[MACE-MPA-0 (machine-learned potential)] monoclinic Fe2BSb (P21): cell volume = 111.2 Å³, number of atoms in the cell = 8
[AM05] tetragonal TiRuIr6 (P4/mmm): unit-cell volume = 111.3 Å³, number of formula units Z = 1
[r2SCAN+rVV10] hexagonal NaC8 (P6/mmm): unit cell volume (9 atoms) = 94.23 Å³
[DFT-PBEsol] tetragonal HfGeSe (P4/nmm): volume of the conventional unit cell = 110.1 Å³, number of formula units Z = 2, volume per atom = 18.36 Å³
[MACE-MPA-0+D3(BJ) (machine-learned potential)] La2ZnSnO6 (P4/mmm): unit cell volume = 129.7 Å³, number of formula units Z = 1, volume per atom = 12.97 Å³
[DFT-HSE06] Ba2IrO4 (P2/m): volume of the unit cell (7 atoms) = 133.7 Å³
[DFT-r2SCAN] tetragonal Zr4Si4As2SeS (P4mm): cell volume = 216.1 Å³, number of formula units Z = 1
[AM05] hexagonal PdInSn (P63mc): conventional cell volume (Z = 2) = 130.9 Å³
[DFT-r2SCAN] LuNi4P2 (P42/mnm): unit-cell volume (14 atoms) = 173.3 Å³
[DFT-HSE06] tetragonal CrWO4 (I41md): unit cell volume = 253.9 Å³, number of formula units Z = 4
[DFT-PBEsol] Mg3Hg4S5Se2 (R3m): cell volume (hexagonal axes) = 1056 Å³, number of formula units Z = 3
[PET-OMat-S (machine-learned potential)] monoclinic FeCo4Ni2 (Cm): unit cell volume = 153.1 Å³, number of atoms in the cell = 14, volume per atom = 10.93 Å³
[SevenNet-l3i5 (machine-learned potential)] hexagonal Zr4N2SbS (P-6m2) (remark: doubtful: it relaxed to a cell whose proportions differ from the given one's by over 8%): unit cell volume (8 atoms) = 130.6 Å³
[DFT-r2SCAN] cubic HfAg2Zn (Fm-3m): cell volume (16 atoms) = 276.6 Å³
[DFT-r2SCAN] tetragonal In2AlNAs2 (I-4m2): conventional cell volume (12 atoms) = 261.4 Å³
[DFT-r2SCAN] trigonal Sr2CoZnO2Se2 (P3m1) (remark: not the ground state): unit-cell volume (8 atoms) = 163.1 Å³
[PET-OMAD-S+D3(BJ) (machine-learned potential)] CdI2-type magnesium diiodide (P-3m1): conventional cell volume (3 atoms) = 93.00 Å³
[r2SCAN+U] monoclinic Eu2FeSbO6 (C2/m): cell volume (20 atoms) = 252.8 Å³
[MACE-MPA-0 (machine-learned potential)] monoclinic Ru2PdNiSi4 (Pm): cell volume (Z = 1) = 109.4 Å³, volume per atom = 13.68 Å³
[DFT-HSE06] Rb2As3 (Fddd): unit cell volume (80 atoms) = 2923 Å³, volume per atom = 36.54 Å³
[DFT-r2SCAN] tetragonal Hf3ZrC4 (P4/mmm): cell volume V (8 atoms) = 101.1 Å³
[DFT-r2SCAN] monoclinic Rh3Ni3Cu (Cm): cell volume V = 172.1 Å³, number of atoms in the cell = 14
[MACE-MPA-0 (a learned potential that was trained on PBE), at its own relaxed structure and not DFT's] MgCu2-type ScNi2: unit-cell volume (Z = 8) = 327.6 Å³
[DFT-r2SCAN] monoclinic Ni2AuAgIn4 (P2/m): volume of the conventional unit cell (8 atoms) = 158.3 Å³
[DFT-PBEsol] hexagonal Mg2RuIn (P63/mmc): volume of the unit cell (8 atoms) = 152.6 Å³
[DFT-r2SCAN] cubic Mg16InAl12 (I-43m): volume of the conventional unit cell = 1155 Å³, number of atoms in the cell = 58
[DFT-HSE06] monoclinic Pb2(BO3)F (Cm): unit cell volume = 251.4 Å³, number of formula units Z = 2
[DFT-PBEsol] tetragonal Ba3In2O5Se (P4/mmm): cell volume = 203.9 Å³, number of atoms in the cell = 11
[r2SCAN+rVV10] Cs3Sr2SnBr9 (P-3m1): unit cell volume = 610.1 Å³, number of formula units Z = 1
[DFT-PBEsol] L11 NiCu (R-3m): unit cell volume (hexagonal axes) = 64.56 Å³, number of atoms in the cell = 6, volume per atom = 10.76 Å³
[HISS] hexagonal iron disilicide (FeSi2) (P6/mmm): cell volume = 41.03 Å³, number of formula units Z = 1
[MS-B86bl] Hg2ZnCdS4 (Cm): unit-cell volume = 394.5 Å³, number of formula units Z = 2